Calculated properties

With DFT-r2SCAN, we obtain for B on the C site (next to 3 Mo and 3 Ti) in monoclinic Ti<sub>5</sub>Mo<sub>3</sub>C<sub>2</sub>N<sub>2</sub> (C2) (1 out of 6) a lattice constant a of 5.906 Å, a lattice constant b of 8.677 Å, a lattice constant c of 5.956 Å, a mean distance from the doped site to its 6 nearest neighbours of 2.136 Å and a change in volume per atom of 0.473 %.
With DFT-r2SCAN, we obtain for tetragonal RuIr<sub>5</sub>Ga<sub>4</sub> (P4/mmm) an absorption of a small sphere in water (400 to 700 nm) of 15 μm²/μm³ and an absorption of a small sphere in water (700 to 1350 nm) of 4.5 μm²/μm³.